r²SCAN+rVV10 predicts that the cubic C(100)/rhombohedral La4Ti3O12(10-14) interface has a d_min (film–substrate) of 1.28 Å.